With MACE-MPA-0 (machine-learned potential), we obtain for TiGe in P6<sub>3</sub>/mmc, #194 a unit cell volume of 86.71 Å³ and a number of atoms in the cell of 4.
Calculations on Ba8Sb2AsP in Amm2 with AM05 yield a unit cell volume of 927.1 Å³ and a number of atoms in the cell of 24.
With rev-vdW-DF2, we obtain for Tl2HgS2 in Cmce a unit cell volume (20 atoms) of 614.6 Å³.
With revTPSS, we obtain for magnesium cyanamide in R-3m, #166 a unit cell volume (hexagonal axes, 12 atoms) of 131.7 Å³ and a volume per atom of 10.98 Å³.
With SevenNet-0 (machine-learned potential), we obtain for ordered TaV<sub>2</sub>As<sub>0.5</sub>P<sub>2.5</sub> in Cm, #8 a unit cell volume (24 atoms) of 350.8 Å³.
With PET-OMat-S (machine-learned potential), we obtain for Hf<sub>2</sub>Au<sub>3</sub>Ag in P4mm, #99 a unit cell volume of 112.1 Å³ and a number of atoms in the cell of 6.
With vdW-DF2, we obtain for YIrAl<sub>6</sub> in P4/mmm, #123 a unit cell volume of 160.8 Å³, a number of formula units Z of 1 and a volume per atom of 20.10 Å³.
With DFT (PBEsol), we obtain for Al10As5P3Sb2 in Pm a unit cell volume of 369.4 Å³ and a number of atoms in the cell of 20.
Calculations on SnO in Cmc21 with DFT-LDA yield a unit cell volume of 269.8 Å³ and a number of atoms in the cell of 16.
With r2SCANh, we obtain for rubidium carbonate in P2<sub>1</sub>/c, #14 a unit cell volume (24 atoms) of 429.6 Å³ and a volume per atom of 17.90 Å³.
Calculations on rock-salt ZnS in Fm-3m with DFT (r2SCAN) yield a unit cell volume of 129.8 Å³ and a number of atoms in the cell of 8.
With PET-MAD-S 1.6+D3(BJ) (machine-learned potential), we obtain for Ga<sub>4</sub>Te<sub>2</sub>SeS in Pm, #6 a unit cell volume of 212.8 Å³ and a number of formula units Z of 1.
Calculations on ScZn2 in Imma with DFT (r2SCAN) yield a unit cell volume of 205.4 Å³ and a number of atoms in the cell of 12.
Calculations on Fe<sub>2</sub>Al<sub>3</sub> in I4/mmm, #139 with PET-OMat-S (machine-learned potential) yield a unit cell volume (10 atoms) of 124.0 Å³.
With DFT (r2SCAN), we obtain for RbAsP2O7 in C2 a unit cell volume (Z = 2) of 361.0 Å³.
Calculations on TiMo<sub>4</sub>Cu in F-43m, #216 with DFT (PBEsol) yield a unit cell volume of 382.6 Å³ and a number of formula units Z of 4.
With DFT (r2SCAN), we obtain for CuAl<sub>7</sub> in P4/mmm, #123 a unit cell volume (Z = 1) of 121.9 Å³.
With DFT (PBEsol), we obtain for In<sub>2</sub>AlSe<sub>4</sub> in P-42<sub>1</sub>m, #113 a unit cell volume (Z = 2) of 387.9 Å³ and a volume per atom of 27.71 Å³.
With hybrid DFT (HSE06), we obtain for Mg3HfAu4 in P4/mmm a unit cell volume (8 atoms) of 145.9 Å³ and a volume per atom of 18.23 Å³.
Calculations on Ag<sub>2</sub>Na<sub>2</sub>OTe in Cmm2, #35 with SevenNet-0 (machine-learned potential) (remark: doubtful: it relaxed to a cell whose proportions differ from the given one's by over 8%) yield a unit cell volume of 340.0 Å³ and a number of atoms in the cell of 12.
With SevenNet-l3i5 (machine-learned potential), we obtain for PtGe4S2Te3 in Cm a unit cell volume (Z = 2) of 492.1 Å³.
With r2SCAN+rVV10, we obtain for C<sub>10</sub>H<sub>8</sub>FeN<sub>4</sub>O<sub>2</sub> in P-1, #2 a unit cell volume (50 atoms) of 511.0 Å³.
With PET-OMat-S (machine-learned potential), we obtain for FePtAs in P-62m, #189 a unit cell volume of 134.1 Å³, a number of atoms in the cell of 9 and a volume per atom of 14.90 Å³.
Calculations on Ba<sub>2</sub>TlInSb<sub>2</sub> in Cm, #8 with DFT (PBEsol) yield a unit cell volume of 881.5 Å³, a number of formula units Z of 4 and a volume per atom of 36.73 Å³.
Calculations on Mg<sub>2</sub>SSe in P3m1, #156 with DFT (PBEsol) yield a unit cell volume of 388.5 Å³, a number of formula units Z of 4 and a volume per atom of 24.28 Å³.
Calculations on CuHV<sub>2</sub>O<sub>6</sub> in R3, #146 with PET-MAD-S 1.6+D3(BJ) (machine-learned potential) yield a unit cell volume (hexagonal axes) of 272.6 Å³, a number of formula units Z of 3 and a volume per atom of 9.086 Å³.
With r2SCAN+rVV10, we obtain for Cr<sub>3</sub>Mo<sub>5</sub> in Im-3m, #229 a unit cell volume of 224.6 Å³ and a number of atoms in the cell of 16.
Calculations on Ca2CdCuGa6 in C222 with PBEsol+D3(BJ) yield a unit cell volume (Z = 2) of 365.5 Å³.
Calculations on MnFe4SiP2 in I4/mcm with DFT (PBE) yield a unit cell volume of 361.9 Å³ and a number of formula units Z of 4.
With MACE-MPA-0 (machine-learned potential), we obtain for NaBiZr2O6 in C2/m a unit cell volume of 355.9 Å³, a number of formula units Z of 2 and a volume per atom of 17.80 Å³.
Calculations on MgYNi<sub>2</sub>Si<sub>2</sub> in P-3m1, #164 with DFT-LDA yield a unit cell volume of 89.34 Å³, a number of atoms in the cell of 6 and a volume per atom of 14.89 Å³.
Calculations on Sr3CaS4 in P4/mmm with mBEEF yield a unit cell volume of 216.3 Å³ and a number of formula units Z of 1.